DFT results

Within r2SCAN+rVV10, ZnNaCsBr₄ in P2₁/m is found to have a hole mass (along b) of 0.63 m_e, a hole mass (at 7° from the normal to the bc plane) of 12 m_e and a hole mass (at 7° from c) of 38 m_e.

A random solid solution of Gd₀.₃₇₅Y₀.₆₂₅VO₄ in I4₁/amd was studied in r2SCAN, where its density equals 4.71 g/cm³ and its volume above Vegard's law equals 0.0 %.

Within PET-OMat-S (machine-learned potential), Mn₂WV₂ in R-3m is found to have an elastic constant C44 of 99.30 GPa, a Poisson's ratio (Hill average) of 0.299, a longitudinal speed of sound in a polycrystal of 5.595 km/s, a transverse speed of sound in a polycrystal of 2.998 km/s and an elastic Debye temperature of 425.4 K.

A Mg-on-Al substitution next to a Mg-on-Al substitution (Mg_Al–Mg_Al) in rhombohedral perovskite AlLaO₃ was studied in HSE06 (remark: the host may rearrange around Mg_Al–Mg_Al(+2); a level of Mg_Al–Mg_Al may be missing), where its net spin moment (charge +2) equals 2 μB.

changchengite (BiIrS) was studied in HSE06, where its volume equals 19.3 Å³/atom.

Within MS-B86bl, the (100) surface of IrRu₃ in Pmmn (8.5 Å film) is found to have a work function of 5.08 eV.

Within r2SCAN, RhScP in Pnma is found to have an elastic constant (C11) of 269 GPa, an elastic constant (C12) of 119 GPa, an elastic constant (C13) of 105 GPa, an elastic constant (C22) of 283 GPa, an elastic constant (C23) of 138 GPa and an elastic constant (C33) of 307 GPa.

AcTeF in P6₃/mmc was studied in r2SCAN+rVV10, where its electrons per atom (filled shells, Ac 6d) equals 1.5, its band centre from the valence band top (filled shells, Ac 6d) equals -3.48 eV, its electrons per atom (filled shells, Ac 5f) equals 0.4, its band centre from the valence band top (filled shells, Ac 5f) equals -3.27 eV, its electrons per atom (filled shells, Te 5s) equals 1.6 and its band centre from the valence band top (filled shells, Te 5s) equals -9.87 eV.

Within r2SCAN, AgPdSb₄ in P2₁/c is found to have a width of hyperbolic range of 0.00 eV and a mean interband ε2 from 800 to 2500 nm of 45.

Within r2SCAN, the (111) surface of antiperovskite Mn3PdN in Pm-3m (ending in half a plane of N over Mn3Pd) is found to have an outer atoms move out from slab middle (N) of -0.24 Å.

Sn₇CuTi₁₀ in P-31m was studied in r2SCAN, where its states at Fermi level with spin-orbit coupling equals 0.67 per eV per atom.

A Li-on-Mg substitution (Li_Mg) in WMg₃O₆ in R-3 was studied in r2SCAN with HSE06 band edges, where its zero phonon line (electron capture at charge 0) equals 3.37 eV, its relaxation energy (electron capture at charge 0) equals 1.60 eV, its mean phonon energy (electron capture at charge 0) equals 50 meV, its lower bound on the Huang Rhys factor (electron capture at charge 0) equals 32.1, its classical barrier to nonradiative capture (electron capture at charge 0) equals 0.49 eV and its emission peak if radiative (electron capture at charge 0) equals 1.77 eV.